At the r²SCAN level, Sc2MgN (Pmmn) shows a unit-cell volume (Z = 2) of 139.4 Å³. According to GGA-PBEsol, Al4HfNb (No. 216) has a cell volume of 389.8 Å³ and a number of atoms in the cell of 24. At the r2SCAN+U level, Al2RuVO6 (R3) shows a cell volume (hexagonal axes, 30 atoms) of 285.3 Å³. At the LDA level, CO8Si3 (No. 42) shows a volume of the unit cell of 730.3 Å³ and a number of formula units Z of 4. At the r2SCAN+rVV10 level, ZnH6C5O4 (No. 13) shows a cell volume V (Z = 4) of 585.0 Å³. According to HSE06+D3, Kr (P63/mmc) (remark: doubtful: two programs disagree under rev-vdW-DF2) has a volume of the unit cell of 111.2 Å³ and a number of atoms in the cell of 2. According to GGA-PBEsol, CGe2PbSi2 (No. 8) has a unit cell volume of 476.0 Å³ and a number of atoms in the cell of 24. At the BLYP level, BiO12P3Pb3 (No. 9) shows a unit cell volume of 1237 Å³, a number of formula units Z of 4 and a volume per atom of 16.28 Å³. At the GGA-PBEsol level, Ge2Si2TaW (No. 12) shows a cell volume V (Z = 2) of 175.1 Å³. At the r²SCAN level, Al3Fe2Si (No. 227) shows a cell volume of 1213 Å³ and a number of atoms in the cell of 96. According to r²SCAN, AgNaTe (No. 194) has a unit cell volume of 157.7 Å³ and a number of atoms in the cell of 6. According to r²SCAN, YCuO2 (C2/m) has a unit cell volume (Z = 2) of 122.5 Å³. At the r²SCAN level, Ag2AlInS2Se2 (No. 5) shows a volume of the unit cell of 391.8 Å³ and a number of formula units Z of 2. According to r²SCAN, AsLiO2 (No. 13) has a conventional cell volume (Z = 4) of 211.7 Å³ and a volume per atom of 13.23 Å³. According to LDA, BeCr2Ru4Sn (No. 123) (remark: doubtful) has a unit cell volume (Z = 1) of 102.3 Å³. According to WC, CaO6PdSb2 (No. 146) has a cell volume V (hexagonal axes, Z = 3) of 413.3 Å³ and a volume per atom of 13.78 Å³.